formula & space group & system & method & remark & result \\
\hline
Ge$_6$Mn$_6$Yb & Amm2 & - & r2SCAN & - & theoretical band gap with spin-orbit coupling 0.00 eV \\
trirutile magnesium ditantalate & - & - & PBE0 & - & formation energy -3.0 eV per atom \\
ordered Sr$_{0.5}$Ca$_{0.5}$O & I4$_1$/amd & La at the Ca position, growth conditions giving the lowest defect formation energy & r2SCAN with HSE06 band edges & further charges may be stable & formation energy with Fermi level at valence band top (charge +1) -3.99 eV; formation energy with Fermi level at valence band top (charge 0) 1.01 eV \\
As$_2$O$_8$Rb$_2$Th & P2$_1$/c & - & r2SCAN shifted to the HSE06 gap & - & refractive index at 589 nm (along a) 1.74; refractive index at 589 nm (along b) 1.76; refractive index at 589 nm (perpendicular to the ab plane) 1.77 \\